First-principles data

PET-OMat-S (machine-learned potential) gives HfZrS4 in Pc a unit cell volume of 241.1 Å³ and a number of formula units Z of 2.
GGA-PBEsol predicts that GdZn2Al2 in Fmmm has a unit cell volume of 361.2 Å³ and a number of atoms in the cell of 20.
GGA-PBEsol gives AgCu3Ni2Sn2 in R3m a unit cell volume (hexagonal axes, Z = 3) of 338.7 Å³.
GGA-PBE predicts that CoAg in Pm-3m has a unit cell volume of 28.89 Å³, a number of atoms in the cell of 2 and a volume per atom of 14.44 Å³.
HSE06 hybrid DFT gives LuScB4 in Pmmm a unit cell volume of 63.59 Å³, a number of atoms in the cell of 6 and a volume per atom of 10.60 Å³.
PET-OMat-S (machine-learned potential) gives Pd2NiSi2 in P3m1 a unit cell volume (Z = 2) of 155.7 Å³.
r2SCAN meta-GGA gives PtAl2 in I4/mcm a unit cell volume (Z = 4) of 192.7 Å³.
r2SCAN+D3(BJ) gives Hg5S2Te3 in R3m a unit cell volume (hexagonal axes, 30 atoms) of 931.2 Å³.
GGA-PBEsol gives Cu3AgP8 in P21/c a unit cell volume of 778.1 Å³ and a number of atoms in the cell of 48.
r2SCAN meta-GGA gives SrNb4O6 in P4/mmm a unit cell volume (22 atoms) of 282.7 Å³.
HSEsol gives SrCu2ThTe4 in C2/m a unit cell volume of 474.6 Å³ and a number of formula units Z of 2.
GGA-PBE predicts that BaY2CuO5 in Immm has a unit cell volume of 255.7 Å³ and a number of atoms in the cell of 18.
HISS gives NiPd4In in Cmmm (remark: doubtful: it relaxed to a cell whose proportions differ from the given one's by over 8%) a unit cell volume (Z = 2) of 182.9 Å³.
MACE-MPA-0 (machine-learned potential) gives LiInS2 in Pna21 a unit cell volume (16 atoms) of 376.9 Å³.
GGA-PBEsol gives PtAg in Pmmn a unit cell volume (4 atoms) of 63.06 Å³.
GGA-PBEsol predicts that W2Mo2Ru3Rh in Pm has a unit cell volume (Z = 1) of 115.5 Å³.
r2SCAN meta-GGA predicts that AuIn2GaO5 in P63/mmc has a unit cell volume of 233.1 Å³, a number of formula units Z of 2 and a volume per atom of 12.95 Å³.
PET-MAD-S 1.6 (machine-learned potential) predicts that LaPdSn in P63/mmc (remark: doubtful: it relaxed to a cell whose proportions differ from the given one's by over 8%) has a unit cell volume (6 atoms) of 153.5 Å³ and a volume per atom of 25.58 Å³.
r2SCAN+rVV10 gives Li5Sr2Al5 in Pmmm a unit cell volume of 263.5 Å³ and a number of formula units Z of 1.
r2SCANh gives KInSe2 in R-3m a unit cell volume (hexagonal axes) of 326.0 Å³, a number of atoms in the cell of 12 and a volume per atom of 27.17 Å³.
SevenNet-0 (machine-learned potential) predicts that LaCuS2 in P21/c has a unit cell volume (16 atoms) of 332.9 Å³.
r2SCAN meta-GGA predicts that ScZrGaAl in P2/m has a unit cell volume (Z = 1) of 75.64 Å³ and a volume per atom of 18.91 Å³.
r2SCAN meta-GGA gives YNi3Si2 in C2/m a unit cell volume of 501.1 Å³, a number of formula units Z of 6 and a volume per atom of 13.92 Å³.
HSE06 hybrid DFT predicts that La3Te2S in C2/m has a unit cell volume of 367.5 Å³, a number of atoms in the cell of 12 and a volume per atom of 30.62 Å³.